{"compound": "Au3ScO6", "space_group": "P-1", "system": "holes", "method": "HSE06 with spin–orbit coupling", "highest power factor over relaxation time (300 K) [×10¹⁰ W/(m K² s)]": 9.4, "highest power factor over relaxation time (600 K) [×10¹⁰ W/(m K² s)]": 25, "highest power factor over relaxation time (900 K) [×10¹⁰ W/(m K² s)]": 33}
{"compound": "Na2Ba6Cr2Ru2O17", "space_group": "P63/mmc", "method": "r2SCAN", "mean Bader basin volume (Na) [Å³]": 7.3, "mean Bader basin volume (Ba) [Å³]": 23.5, "mean Bader basin volume (Cr) [Å³]": 7.5, "mean Bader basin volume (Ru) [Å³]": 9.6, "mean Bader basin volume (O) [Å³]": 14.6}
{"compound": "film of orthorhombic ThSe₂(001) on rhombohedral Bi₂Te₂Se(0001)", "method": "r2SCAN+rVV10", "work of separation [J/m²]": 0.44, "shortest distance across [Å]": 3.42}
{"compound": "SnSe₃", "space_group": "#11", "method": "HSE06 with spin–orbit coupling", "undoped conductivity over relaxation time (third, 300 K) [×10¹⁸ per Ω m s]": 18, "undoped conductivity over relaxation time (third, 600 K) [×10¹⁸ per Ω m s]": 20, "undoped conductivity over relaxation time (third, 900 K) [×10¹⁸ per Ω m s]": 23}
{"compound": "InSbO₃", "space_group": "#148", "method": "r2SCAN+rVV10", "calculated band gap [eV]": 3.5}
{"compound": "ordered Sn₀.₁₂₅Si₀.₈₇₅", "space_group": "#8", "system": "+1.6% biaxial strain in the (001) plane", "method": "PET-OMat-S (machine-learned potential)", "remark": "without LO-TO splitting", "highest zone-center phonon frequency [cm-1]": 481}
{"compound": "MgB12", "space_group": "Fm-3m", "system": "(110) surface", "method": "band alignment in G0W0 (on r2SCAN's bands)", "remark": "the crystal distorts in a learned potential", "surface ionisation energy by G0W0 at the most stable face [eV]": 5.79, "surface electron affinity by G0W0 [eV]": 4.69}
{"compound": "C₆H₆Al₂F₂O₄", "space_group": "#2", "method": "r2SCAN+D4", "lowest optical phonon at the zone centre (negative if imaginary) [cm⁻¹]": 63.51, "mean electronic relative permittivity": 2.627, "long-wavelength refractive index (mean over directions)": 1.621}
{"compound": "HfZrIr", "space_group": "Pnma", "method": "r2SCAN", "mean Bader basin volume (Hf) [Å³]": 14.8, "mean Bader basin volume (Zr) [Å³]": 15.3, "mean Bader basin volume (Ir) [Å³]": 30.5}
{"compound": "Cs₂Te₃", "space_group": "#36", "method": "r2SCAN, from the elastic constants", "longitudinal sound speed of a polycrystal [km/s]": 2.06, "shear sound speed of a polycrystal [km/s]": 1.19, "Debye temperature from the elastic constants [K]": 108}
{"compound": "rock-salt VC", "space_group": "Fm-3m", "method": "r2SCAN", "calculated band gap [eV]": 0.0, "experiment": "band gap = 0 eV (NaCl type, a metal, no gap)"}
{"compound": "film of tetragonal WB(001) on cubic InAs(100)", "method": "r2SCAN+rVV10", "shortest distance across [Å]": 2.10, "interface dipole [eV]": -0.722}
{"compound": "Ba₃P₆O₆N₈", "space_group": "#147", "system": "CB electrons", "method": "HSE06 with spin–orbit coupling", "Seebeck coefficient at 300 K (doping 1e+18 per cm³) [μV/K]": -605, "Seebeck coefficient at 300 K (doping 1e+19 per cm³) [μV/K]": -409, "Seebeck coefficient at 300 K (doping 1e+20 per cm³) [μV/K]": -227, "Seebeck coefficient at 300 K (doping 1e+21 per cm³) [μV/K]": -82}
{"compound": "Ba5Ga2As6", "space_group": "Pbam", "method": "r2SCAN+rVV10", "states at the Fermi level per eV per atom of its element (Ba 5d)": 0.027, "states at the Fermi level per eV per atom of its element (Ga 4s)": 0.019, "states at the Fermi level per eV per atom of its element (Ga 4p)": 0.010, "states at the Fermi level per eV per atom of its element (As 4s)": 0.004, "states at the Fermi level per eV per atom of its element (As 4p)": 0.064}
{"compound": "Ag₂CuGeS₄", "space_group": "#82", "system": "on the lattice of Ag2CuSiS4", "method": "r2SCAN", "mean distance to the nearest neighbour [Å]": 2.295, "mean distance from the Ge site to its 4 nearest neighbours [Å]": 2.225}
{"compound": "Zn₂Ta₂O₇", "space_group": "#12", "method": "r2SCAN", "cohesive energy with spin-orbit coupling [eV/atom]": 5.92}
{"compound": "Y₄O", "space_group": "#221", "method": "r2SCAN", "interband ε2 (0.5 eV)": 43, "interband ε2 (0.75 eV)": 35, "interband ε2 (1 eV)": 31, "interband ε2 (1.25 eV)": 26, "interband ε2 (1.5 eV)": 17, "interband ε2 (2 eV)": 14}
{"compound": "P4/nmm LaSF(001) on C2/m Al2O3(100)", "method": "r2SCAN+rVV10 with HSE06 band edges", "valence offset (film less substrate) [eV]": 0.60, "conduction offset (film less substrate) [eV]": -3.68}
{"compound": "LaCuAu4Ga2", "space_group": "R-3m", "method": "r2SCAN", "formation energy [eV/atom]": -0.4}
{"compound": "Mg₁₄GaSb", "space_group": "#187", "method": "r2SCAN", "interband ε2 (0.5 eV)": 162, "interband ε2 (0.75 eV)": 114, "interband ε2 (1 eV)": 79, "interband ε2 (1.25 eV)": 54, "interband ε2 (1.5 eV)": 42, "interband ε2 (2 eV)": 19}
{"compound": "BaPmAgTe₃", "space_group": "#63", "method": "r2SCAN+rVV10", "volume [Å³/atom]": 33}
{"compound": "amorphous Zr₁₈.₄Al₁₂.₅Ta₃.₈O₆₅.₂", "method": "r2SCAN+rVV10", "remark": "a learned potential made the glass", "density [g/cm³]": 5.19}
{"compound": "Ca₂PtAu₃", "space_group": "#166", "method": "HSE06", "volume [Å³/atom]": 21}
{"compound": "Mg₈Mn₃O₁₁", "space_group": "#166", "method": "derived from the RPA on the spins' coupling (on r2SCAN+U's orbitals)", "lead of the best antiparallel order over parallel spins by the RPA [meV per magnetic atom]": 45}